Calculations on a-Zr–Ti–O (30.3 at.% Zr, 3 at.% Ti and 66.7 at.% O) with r2SCAN+rVV10 (remark: a learned potential made the glass) yield a dens. of 5.379 g/cm3, an elastic modulus of 142.611 GPa, a mean cation coordination number of 6.465, a bond length (mean) of 2.114 Å and a formation energy of -3.630 eV/atom. With r2SCAN+rVV10, we obtain for a-Zr–La–O (20.8 at.% Zr, 15.1 at.% La and 64.2 at.% O) (remark: a learned potential made the glass) a mass density ρm of 5.79 g/cm3. With r2SCAN+U, we obtain for CuCoFeF₆ in P4₂nm, no. 102 a mean Cu Bader volume of 9.3 Å³, a mean Co Bader volume of 9.2 Å³, a mean Fe Bader volume of 9.3 Å³ and a mean F Bader volume of 12.8 Å³. With r²SCAN, we obtain for Mn₁₃Fe₂ in P-1, no. 2 a Mn–Fe nearest-neighbor distance of 2.55 Å and a NN Mn–Mn separation of 2.58 Å. With r²SCAN, we obtain for Ta₅W₅Mo₂ in C2/m, no. 12 an average partial charge on tantalum by Bader partitioning of 0.57 e, an average partial charge on tungsten by Bader partitioning of -0.48 e and an average partial charge on molybdenum by Bader partitioning of -0.23 e. With PBEsol, we obtain for Zn2TaN3 in C2/m a lowest zone-center optical phonon frequency (negative if imaginary) of -69.76 cm-1. Calculations on recoil-free γ-ray resonance absorption by ruthenium-99 in GdRu₂SiP in I4mm, no. 107 with r²SCAN yield a δIS (Ru, rel. to Ru metal) of -0.35 mm/s, an e²qQ for Ru of 0.20 mm/s, an EFG tensor eigenvalue Vzz for Ru of 2.64 ×10²¹ V/m² and a η of the EFG at Ru of 0.48. With optB88-vdW, we obtain for a sheet of WSTe in P63mc (2 layers) a cleavage energy of 0.59 J m⁻².